crystal, space group, method, result
CuInTiTe3, "P21/m, #11", r2SCAN+rVV10, sunlight absorbed by an opaque piece 54 %; daylight through a 10 nm film 28 %; width of hyperbolic range 0.00 eV; mean interband ε2 from 800 to 2500 nm 15
ordered Ta2.5Nb0.5Si2, "P4/m, #83", HSE06, density of states within about 0.4 eV of the Fermi level 0.420 states/eV per atom; highest zone-centre vibration of the computed cell 482.1 cm⁻¹; energy of mixing from Nb3Si2 and Ta3Si2 in the P4/mbm structure 7.075 meV/atom